Nb5C4N (space group P-3m1) / isotropic Eliashberg theory in r2SCAN / isotropic Eliashberg Tc: 4.7 K
LaRhCd3 (space group P2_1/m) / isotropic Eliashberg theory in r2SCAN / isotropic Eliashberg Tc: 0.2 K
SrRhBe (space group P4/nmm) / isotropic Eliashberg theory in r2SCAN / isotropic Eliashberg Tc: 0.0 K
Pd4Si (space group Cmmm) / isotropic Eliashberg theory in r2SCAN / isotropic Eliashberg Tc: 0.0 K
CaRhIn (space group Pnma) / isotropic Eliashberg theory in r2SCAN / isotropic Eliashberg Tc: 0.0 K